Task: estimate the DFT-r2SCAN result for MoNi2Cu (space group Fm-3m).
Answer: net magnetic moment 0.00 μB per formula unit

Task: estimate the r2SCAN+U result for ZnSc₂CrO₆ (space group P1̄).
Answer: total magnetic moment per formula unit 2.0 μB

Q: What does DFT-PBE give for K3Mo2Cl9 (space group P63/mmc) (remark: another spin order may be lower)?
A: The total magnetic moment is 4.00 μB/formula unit.

Task: estimate the r2SCAN+rVV10 result for Cd₃BeTe₄ (space group I4̄2m).
Answer: total spin moment per formula unit 0.00 μB

Q: What does DFT-r2SCAN give for V₆CoNi (space group Pm3̄)?
A: The magnetic moment is 0.00 μB per formula unit.

Task: estimate the DFT-PBE result for WCrN₂ (space group P3̄m1).
Answer: net moment per formula unit 0.11 μB

Q: What does DFT-r2SCAN give for Ge3N4 (space group R-3m)?
A: The total spin moment per formula unit is 0.00 μB.

Task: estimate the DFT-r2SCAN result for MoCoIr (space group Imma) (remark: another spin order may be lower).
Answer: net magnetic moment 1.66 μB/formula unit

Q: What does DFT-r2SCAN give for Nb₂VB₆ (space group P6/mmm)?
A: The total magnetic moment per formula unit is 0.00 μB.

Q: What does DFT-r2SCAN give for Sr₂TaVO₆ (space group I4/m)?
A: The total magnetic moment per formula unit is 0.00 μB.

Task: estimate the DFT-r2SCAN result for Pt3BiSbSe2 (space group C2/m).
Answer: net magnetic moment per f.u. 0.00 μ_B

Q: What does DFT-r2SCAN give for Pb₃GeO₅ (space group P2₁)?
A: The magnetic moment per formula unit is 0.00 μB.

Task: estimate the DFT-HSE06 result for Cr₃GaP (space group Pm3̄m) (remark: another spin order may be lower).
Answer: net moment 9.23 μB/formula unit

Task: estimate the DFT-r2SCAN result for Zr₃O (space group Imma).
Answer: total spin moment 0.00 μB/formula unit

Q: What does r2SCAN+rVV10 give for Sr₂CdIn₃ (space group Cm)?
A: The total spin moment per formula unit is 0.00 μB.

Task: estimate the PBE+U result for Gd₂Eu₃Al₅ (space group Pmmn) (remark: another spin order may be lower).
Answer: total spin moment 37.33 μB/formula unit